Computed values

[MACE-MPA-0+D3(BJ) (machine-learned potential)] Ca2SnO4 [Pnma]: conventional cell volume (28 atoms) = 437.1 Å³